GGA-PBEsol predicts that tetragonal Bi2CdCaCs2 [P-4m2] (remark: without LO-TO splitting) has a maximum zone-center phonon frequency (no LO-TO splitting) of 180 cm^-1.
HSE06+D3 gives orthorhombic C8O4Te2 [Pnnm] ((001) in-plane biaxial strain of +3%) (remark: without LO-TO splitting) a maximum zone-center phonon frequency (no LO-TO splitting) of 1899 cm^-1.
LC-ωPBE predicts that monoclinic NbLaBa2O6 [C2/m] (+2% uniaxial deformation along [100], cell otherwise fixed) (remark: without LO-TO splitting) has a maximum zone-center phonon frequency (no LO-TO splitting) of 793 cm^-1.
r²SCAN gives tetragonal VFe3Se4 [P-4] (remark: without LO-TO splitting) a maximum zone-center phonon frequency (no LO-TO splitting) of 321 cm^-1.
DFT-LDA gives orthorhombic TiZnCu2S2Se2 [Fmm2] (remark: without LO-TO splitting) a maximum zone-center phonon frequency (no LO-TO splitting) of 422 cm^-1.
MACE-MPA-0 (machine-learned potential) gives Ag4Zn2Sn2SOTe6 [Cm] (remark: without LO-TO splitting) a maximum zone-center phonon frequency (no LO-TO splitting) of 412 cm^-1.
r²SCAN gives rhombohedral B2PSb [R3m] (external pressure of 12 GPa) (remark: without LO-TO splitting) a maximum zone-center phonon frequency (no LO-TO splitting) of 841 cm^-1.
MACE-MPA-0 (machine-learned potential) predicts that rhombohedral CdPdInBa [R3m] (remark: without LO-TO splitting) has a maximum zone-center phonon frequency (no LO-TO splitting) of 139 cm^-1.
GGA-PBEsol gives monoclinic InCdTi10 [C2/m] (ε_[100] = -2%, uniaxial) (remark: without LO-TO splitting) a maximum zone-center phonon frequency (no LO-TO splitting) of 261 cm^-1.
r²SCAN gives monoclinic PbLi2GeS3Se [Cm] ((010) in-plane biaxial strain of +1%) (remark: without LO-TO splitting) a maximum zone-center phonon frequency (no LO-TO splitting) of 386 cm^-1.
HSE predicts that tetragonal VMg4O5 [I4/m] (remark: not the ground state; without LO-TO splitting) has a maximum zone-center phonon frequency (no LO-TO splitting) of 562 cm^-1.
r2SCAN+rVV10 gives monoclinic MoV3S8 [Cm] (remark: without LO-TO splitting) a maximum zone-center phonon frequency (no LO-TO splitting) of 442 cm^-1.